Calculated properties

With r2SCAN meta-GGA, we obtain for orthorhombic RuZrGe (Ima2) a unit cell volume (36 atoms) of 593.6 Å³.
With r²SCAN+rVV10, we obtain for RbUI6 (C2/m) a unit cell volume of 738.6 Å³, a number of atoms in the cell of 16 and a volume per atom of 46.16 Å³.
With DFT (PBEsol), we obtain for monoclinic Bi6Y3LuLa2 (C2/m) a cell volume V of 761.5 Å³ and a number of atoms in the cell of 24.
Calculations on CoCu3 (R-3m) with DFT (PBEsol) yield a cell volume (hexagonal axes, Z = 3) of 132.9 Å³ and a volume per atom of 11.08 Å³.
Calculations on Ac2InTe (Cmcm) with r2SCAN meta-GGA yield a unit-cell volume of 597.8 Å³, a number of formula units Z of 4 and a volume per atom of 37.36 Å³.
Calculations on Heusler SnPd2Ti (Fm-3m) with LAK yield a volume of the conventional unit cell of 279.3 Å³ and a number of formula units Z of 4.
With PET-OMat-S (machine-learned potential), we obtain for orthorhombic Al2WB2 (Imm2) a volume of the unit cell (Z = 2) of 127.0 Å³.
Calculations on monoclinic CaTeO3 (calcium tellurite) (P2_1) with HSE06 hybrid DFT yield a cell volume V (30 atoms) of 530.4 Å³.
With r²SCANh, we obtain for cubic V4GaS8 a unit cell volume (Z = 4) of 949.0 Å³.
With r2SCAN meta-GGA, we obtain for tetragonal Ir6VSc (P4/mmm) a unit-cell volume of 116.1 Å³ and a number of formula units Z of 1.
With PET-OMAD-S (machine-learned potential), we obtain for monoclinic ordered In0.1Ga0.5Al0.4Sb (Pm) a volume of the conventional unit cell of 587.2 Å³ and a number of atoms in the cell of 20.
With r2SCAN meta-GGA, we obtain for triclinic AuSbS2 (P-1) a conventional cell volume (Z = 2) of 221.2 Å³ and a volume per atom of 27.65 Å³.
Calculations on cubic VSc6MgN8 (Fm-3m) with r2SCAN meta-GGA yield a cell volume V (Z = 4) of 697.6 Å³.
Calculations on cubic boron arsenide with PET-OMat-S (machine-learned potential) yield a unit cell volume of 111.8 Å³ and a number of atoms in the cell of 8.
With DFT (PBEsol), we obtain for cubic Cu (copper) (Fm-3m) a cell volume V (4 atoms) of 45.01 Å³.
Calculations on Sc2GaTe (R-3m) with r²SCAN+rVV10 yield a volume of the unit cell (hexagonal axes, Z = 3) of 275.9 Å³ and a volume per atom of 22.99 Å³.